Computed values

FeSnRuO6 (space group P42nm); r²SCAN+U; shortest Ru–O bond length: 1.95 Å; shortest Fe–O bond length: 2.01 Å; shortest Sn–O bond length: 2.05 Å
Ca$_2$Au$_8$Sn (space group C2/m, No. 12); DFT (r2SCAN); Au–Au nearest-neighbor distance: 2.75 Å; shortest Au–Sn bond length: 2.84 Å; shortest Ca–Au bond length: 3.03 Å
MoAlB4 (space group Immm); DFT (r2SCAN); B–B nearest-neighbor distance: 1.69 Å; shortest Al–B bond length: 2.37 Å; shortest Mo–B bond length: 2.38 Å
Ca$_3$NiAu (space group C2/m, No. 12); DFT (r2SCAN); Ni–Ni nearest-neighbor distance: 2.34 Å; shortest Ca–Ni bond length: 2.72 Å; shortest Ca–Au bond length: 3.03 Å
Ba$_3$GeO$_5$ (space group P$\bar{4}$3m, No. 215); DFT (r2SCAN); shortest Ge–O bond length: 1.76 Å; shortest Ba–O bond length: 2.70 Å
HfZr$_4$N$_5$ (space group I4/m, No. 87); DFT (r2SCAN); shortest Hf–N bond length: 2.25 Å; shortest Zr–N bond length: 2.28 Å
RbLuSe$_4$ (space group P4/nbm, No. 125); r²SCAN+rVV10; Se–Se nearest-neighbor distance: 2.40 Å; shortest Lu–Se bond length: 2.92 Å; shortest Rb–Se bond length: 3.51 Å
Sc2Mn2Co15 (space group R-3m); DFT (r2SCAN); Co–Co nearest-neighbor distance: 2.35 Å; shortest Mn–Co bond length: 2.48 Å; shortest Sc–Co bond length: 2.76 Å
Sc$_4$Rh$_2$CuGa (space group R$\bar{3}$m, No. 166); DFT (r2SCAN); shortest Sc–Cu bond length: 2.76 Å; shortest Sc–Rh bond length: 2.78 Å; shortest Sc–Ga bond length: 2.84 Å
BaSr$_2$CaPd (space group P4/mmm, No. 123); DFT (r2SCAN); shortest Ca–Pd bond length: 2.94 Å; shortest Sr–Pd bond length: 3.06 Å; shortest Ba–Sr bond length: 4.25 Å
TiCo4Ge6 (space group I-42m); DFT (r2SCAN); shortest Co–Ge bond length: 2.27 Å; shortest Ti–Co bond length: 2.76 Å
Ra$_2$CuSi$_2$O$_7$ (space group P$\bar{4}$2$_1$m, No. 113); r²SCAN+U; shortest Si–O bond length: 1.60 Å; shortest Cu–O bond length: 1.97 Å; shortest Ra–O bond length: 2.69 Å
Pt7Ag3 (space group Amm2); DFT (r2SCAN); Pt–Pt nearest-neighbor distance: 2.75 Å; Ag–Ag nearest-neighbor distance: 2.80 Å; shortest Pt–Ag bond length: 2.80 Å
SiBCNH$_3$Cl$_5$ (space group P2$_1$/m, No. 11); r²SCAN+rVV10; shortest C–H bond length: 1.09 Å; shortest B–N bond length: 1.41 Å; shortest Si–N bond length: 1.73 Å; shortest B–Cl bond length: 1.76 Å; shortest Si–Cl bond length: 2.03 Å
Au$_2$Sb$_3$ (space group R$\bar{3}$m, No. 166); DFT (r2SCAN); shortest Au–Sb bond length: 2.84 Å
LaHfGe (space group I4/mmm); DFT (r2SCAN); shortest Hf–Ge bond length: 2.89 Å; shortest La–Ge bond length: 3.19 Å
Fe6Pd5Pt (space group Immm); DFT (r2SCAN); shortest Fe–Pd bond length: 2.66 Å; shortest Fe–Pt bond length: 2.67 Å
CrMn$_2$AsN (space group I$\bar{4}$2m, No. 121); DFT (r2SCAN); shortest Mn–N bond length: 2.03 Å; shortest Cr–N bond length: 2.10 Å; shortest Mn–As bond length: 2.57 Å
HfZrPt$_6$ (space group P6$_3$/mmc, No. 194); DFT (r2SCAN); Pt–Pt nearest-neighbor distance: 2.79 Å; shortest Hf–Pt bond length: 2.84 Å; shortest Zr–Pt bond length: 2.84 Å
Rb2Sm2US6 (space group No. 12); r²SCAN+rVV10; shortest U–S bond length: 2.71 Å; shortest Sm–S bond length: 2.80 Å; shortest Rb–S bond length: 3.34 Å
Hf$_6$Os$_7$Al$_{16}$ (space group Fm$\bar{3}$m, No. 225); DFT (r2SCAN); shortest Os–Al bond length: 2.50 Å; shortest Hf–Al bond length: 2.90 Å
NdPtSn (space group P$\bar{6}$2m, No. 189); DFT (r2SCAN); shortest Pt–Sn bond length: 2.82 Å; shortest Nd–Pt bond length: 3.09 Å
RbKAs$_3$ (space group Fmmm, No. 69); r²SCAN+rVV10; As–As nearest-neighbor distance: 2.39 Å; shortest K–As bond length: 3.45 Å; shortest Rb–As bond length: 3.59 Å
Zr$_3$AuAl$_3$ (space group Cmcm, No. 63); DFT (r2SCAN); shortest Au–Al bond length: 2.49 Å; Al–Al nearest-neighbor distance: 2.52 Å; shortest Zr–Al bond length: 2.84 Å